Simulation summary

[r²SCAN + spin-orbit coupling] Ag2CrF7 (space group C2/c): total spin magnetisation (μ₀M_spin) = 0.09 T
[r²SCAN + spin-orbit coupling] ZrMn2Pt9 (space group P4/mmm): total spin magnetisation (μ₀M_spin) = 0.60 T